DFT results

With r2SCAN shifted to the HSE06 gap, we obtain for MnY₂LiS₅ in #36 a computed onset above band gap of 0.13 eV, an onset of direct absorption at 10 per μm of 1.80 eV, a direct absorption at 589 nm of 15 per μm and an efficiency of an ideal solar cell 0.5 μm thick by direct absorption of 29.3 %. Calculations on ULa₂Se₅ in #62 with r2SCAN+rVV10 shifted to the HSE06 gap yield a computed onset above band gap of 0.02 eV, an onset of direct absorption at 10 per μm of 2.84 eV, a direct absorption at 589 nm of 3.4 per μm and an efficiency of an ideal solar cell 0.5 μm thick by direct absorption of 28.0 %.